First-principles data

MgHg3Se4 (space group Fmm2)
functional: SevenNet-l3i5 (machine-learned potential)
volume of the unit cell: 961.7 Å³
number of formula units Z: 4

PbFePa2O8 (space group I-4, #82)
functional: r2SCAN
unit-cell volume (24 atoms): 311.5 Å³
volume per atom: 12.98 Å³

TlAlPAs (space group P3m1, #156)
functional: r2SCAN
volume of the conventional unit cell: 99.90 Å³
number of formula units Z: 1
volume per atom: 24.98 Å³

HfNb (space group Pm-3m, #221)
functional: PBE
volume of the conventional unit cell (2 atoms): 39.82 Å³

MgBe2BP3O12 (space group C2, #5)
functional: HSE06
volume of the unit cell (Z = 2): 429.0 Å³

Si3Ge5 (space group P-43m, #215)
functional: GFN1-xTB (tight binding)
conventional cell volume: 187.3 Å³
number of formula units Z: 1

ordered In0.5Al0.5N (space group P3m1, #156)
functional: r2SCAN
volume of the unit cell (4 atoms): 51.68 Å³
volume per atom: 12.92 Å³

Hf2SnO (space group Cc, #9)
functional: PBEsol
remark: doubtful: it relaxed to a cell whose proportions differ from the given one's by over 8%
unit cell volume (Z = 4): 285.1 Å³

CsScO2 (space group R-3m, #166)
functional: PET-MAD-S 1.6 (machine-learned potential)
cell volume (hexagonal axes, 12 atoms): 194.0 Å³

GaIn2As2Sb (space group P3m1, #156)
functional: PET-OMAD-S (machine-learned potential)
unit cell volume (Z = 1): 170.6 Å³
volume per atom: 28.44 Å³

BaCdOTe (space group P4/nmm, #129)
functional: HSE06+D3
unit-cell volume (8 atoms): 197.8 Å³

CdSnAs2 (space group R-3m, #166)
functional: PBEsol
unit cell volume (hexagonal axes): 266.4 Å³
number of formula units Z: 3
volume per atom: 22.20 Å³

La2AgGa7 (space group P-4m2, #115)
functional: r2SCAN
unit cell volume (Z = 1): 204.0 Å³

CsH2PO4 (space group P21/m, #11)
functional: PBE
volume of the unit cell: 247.5 Å³
number of atoms in the cell: 16
volume per atom: 15.47 Å³

Lu15InZr16O56 (space group C2)
functional: r2SCAN
volume of the unit cell (Z = 2): 2768 Å³

BSe (space group Fmm2, #42)
functional: LDA
unit cell volume (Z = 8): 254.1 Å³

K4NiP2S8 (space group P-1, #2)
functional: HSE06
cell volume: 407.1 Å³
number of formula units Z: 1
volume per atom: 27.14 Å³

HfTaNiSi2 (space group I-4m2, #119)
functional: SevenNet-l3i5 (machine-learned potential)
cell volume: 158.4 Å³
number of atoms in the cell: 10
volume per atom: 15.84 Å³

ZrNbGe (space group P4/nmm, #129)
functional: r2SCAN
unit cell volume: 112.1 Å³
number of atoms in the cell: 6
volume per atom: 18.69 Å³

orthorhombic Cu2GeSe3 (space group Imm2)
functional: PET-OMat-S (machine-learned potential)
unit cell volume (12 atoms): 267.8 Å³

Ga3AsP2 (space group Cc, #9)
functional: PET-MAD-S 1.6 (machine-learned potential)
unit cell volume: 505.0 Å³
number of atoms in the cell: 24

SrPbHf2O6 (space group P4/mmm)
functional: PBEsol
cell volume (10 atoms): 139.0 Å³

Ca2HfTiO6 (space group I4/m, #87)
functional: r2SCAN
volume of the unit cell: 240.7 Å³
number of formula units Z: 2

La3Al (space group Pm-3m, #221)
functional: optB88-vdW
unit-cell volume (4 atoms): 127.9 Å³